First-principles data

[DFT-r2SCAN] Fe3Pd3Pt2Ni2 in Pm, monoclinic, [100], [010] shear strain component = +5.4%: net magnetic moment = 1.24 μB/atom